tetragonal Sc<sub>3</sub>ZrO in P4/mmm
functional: DFT (r2SCAN)
volume of the unit cell (Z = 1): 94.45 Å³

orthorhombic CaZnF<sub>4</sub> in Cmmm
functional: SevenNet-l3i5 (machine-learned potential)
volume of the unit cell: 170.5 Å³
number of formula units Z: 2
volume per atom: 14.20 Å³

orthorhombic NaLiMoO<sub>4</sub> in Cmcm
functional: DFT (r2SCAN)
volume of the unit cell (Z = 4): 374.1 Å³

trigonal YCuS<sub>2</sub> in P3m1
functional: DFT (r2SCAN)
volume of the unit cell (Z = 1): 81.00 Å³

rhombohedral CdZnTe<sub>2</sub> in R3m
functional: DFT (PBEsol)
volume of the unit cell (hexagonal axes): 372.1 Å³
number of atoms in the cell: 12

PdSeI2 in P-1
functional: PET-MAD-S 1.6 (machine-learned potential)
volume of the unit cell (8 atoms): 252.7 Å³
volume per atom: 31.59 Å³

rhombohedral ScNiB<sub>3</sub> in R-3m
functional: DFT (r2SCAN)
volume of the unit cell (hexagonal axes): 279.3 Å³
number of atoms in the cell: 30

Ca2Zn4S2TeSe3 in C2
functional: DFT (PBEsol)
volume of the unit cell (24 atoms): 615.8 Å³
volume per atom: 25.66 Å³

monoclinic NaYVWO<sub>6</sub> in P2<sub>1</sub>
functional: r²SCAN+U
volume of the unit cell: 231.2 Å³
number of atoms in the cell: 20

orthorhombic Zn<sub>3</sub>TaNb<sub>2</sub>F<sub>18</sub> in Immm
functional: PET-MAD-S 1.6 (machine-learned potential)
volume of the unit cell: 765.7 Å³
number of atoms in the cell: 48
volume per atom: 15.95 Å³

orthorhombic CrNbO<sub>4</sub> in Cmmm
functional: PET-OMat-S (machine-learned potential)
volume of the unit cell (Z = 2): 136.7 Å³

tetragonal SrSnO<sub>2</sub> in P4mm
functional: DFT (LDA)
remark: doubtful: it relaxed to a cell whose proportions differ from the given one's by over 8%
volume of the unit cell: 62.12 Å³
number of atoms in the cell: 4

hexagonal B<sub>2</sub>NAs in P-6m2
functional: PBE+rVV10L
volume of the unit cell (Z = 1): 55.49 Å³

trigonal Nb<sub>2</sub>B in P-3m1
functional: BLYP
volume of the unit cell (3 atoms): 45.92 Å³
volume per atom: 15.31 Å³

orthorhombic Sr(N<sub>3</sub>)<sub>2</sub> in Fddd
functional: DFT (PBEsol)
volume of the unit cell (56 atoms): 821.0 Å³
volume per atom: 14.66 Å³

orthorhombic ZnAlON in Pmc2<sub>1</sub>
functional: r²SCANh
volume of the unit cell (8 atoms): 87.68 Å³

trigonal Cu<sub>2</sub>AlGaO<sub>4</sub> in P-31m
functional: MACE-MPA-0 (machine-learned potential)
volume of the unit cell: 260.9 Å³
number of formula units Z: 3
volume per atom: 10.87 Å³

Rb2Sn2O3 in R-3m
functional: DFT (r2SCAN)
volume of the unit cell (hexagonal axes): 489.9 Å³
number of formula units Z: 3
volume per atom: 23.33 Å³

monoclinic LaZnSn<sub>2</sub> in P2<sub>1</sub>/m
functional: DFT (PBEsol)
volume of the unit cell: 202.5 Å³
number of atoms in the cell: 8

Ba2PdH4 in I4/mmm
functional: DFT (r2SCAN)
volume of the unit cell (Z = 2): 249.6 Å³
volume per atom: 17.83 Å³

LiMnNiSi in F-43m
functional: DFT (r2SCAN)
volume of the unit cell (Z = 4): 185.9 Å³

monoclinic UO<sub>3</sub> in C2/m
functional: DFT (r2SCAN)
volume of the unit cell (40 atoms): 662.4 Å³

tetragonal Zr<sub>2</sub>PtNi in P4/mmm
functional: DFT (PBE)
volume of the unit cell: 71.28 Å³
number of formula units Z: 1

monoclinic BaBi<sub>2</sub>S<sub>3</sub>O<sub>3</sub> in Cm
functional: DFT (PBEsol)
volume of the unit cell (18 atoms): 385.7 Å³

chalcopyrite CdGeP<sub>2</sub>
functional: DFT (r2SCAN)
volume of the unit cell: 359.5 Å³
number of atoms in the cell: 16

zinc-blende AlAs
functional: r²SCAN+rVV10
volume of the unit cell: 181.8 Å³
number of atoms in the cell: 8

Sc4AuC2P in P-6m2
functional: DFT (r2SCAN)
volume of the unit cell (8 atoms): 130.6 Å³

tetragonal MgPt<sub>5</sub>Pd<sub>2</sub> in I4/mmm
functional: SOGGA11
volume of the unit cell: 242.1 Å³
number of atoms in the cell: 16

hexagonal YSeF in P6<sub>3</sub>/mmc
functional: DFT (r2SCAN)
volume of the unit cell: 256.9 Å³
number of atoms in the cell: 12

triclinic Ba<sub>6</sub>Mo<sub>5</sub>O<sub>20</sub>(AsO<sub>4</sub>) in P-1
functional: DFT (r2SCAN)
volume of the unit cell: 1201 Å³
number of atoms in the cell: 72

trigonal Hf<sub>2</sub>N<sub>2</sub>Te in P-3m1
functional: DFT (PBEsol)
volume of the unit cell (Z = 1): 79.63 Å³
volume per atom: 15.93 Å³

tetragonal Cu<sub>4</sub>IBr<sub>2</sub>Cl in P-42m
functional: r²SCAN+rVV10
volume of the unit cell: 179.4 Å³
number of atoms in the cell: 8